Simulation summary

| crystal | space group | case | theory | remark | result |
|---|---|---|---|---|---|
| rhombohedral RuOs3Ge4 | R3 | temperature: 300 | r2SCAN+rVV10 | - | lattice thermal conductivity in its best direction at 300 K by the Boltzmann equation in r2SCAN 8.77 W/(m K); mean lattice thermal conductivity with one isotope of each element at 300 K by the Boltzmann equation in r2SCAN 8.34 W/(m K); share of the heat-carrying phonons' scattering that is by four-phonon collisions at 300 K by the Boltzmann equation in r2SCAN 5.0 %; free path beyond which half of the heat is carried at 300 K by the Boltzmann equation in r2SCAN 49.9 nm; lattice thermal conductivity along a at 300 K by the Boltzmann equation in r2SCAN 7.91 W/(m K); lattice thermal conductivity along b at 300 K by the Boltzmann equation in r2SCAN 7.91 W/(m K) |
| monoclinic Ba2CaAg2S4 | C2/m | - | r2SCAN+rVV10 | - | bulk modulus 57 GPa |
| PbTaSbO6 | P-31c | - | r2SCAN meta-GGA | - | hole mass (in the ab plane) 0.89 m_e; hole mass (along c) 0.52 m_e |
| glassy Sb32Se68 (at.%) | - | - | r2SCAN+rVV10 | a learned potential made the glass | mean coordination 2.46; mean bond length 2.606 Å; formation energy -0.122 eV/atom |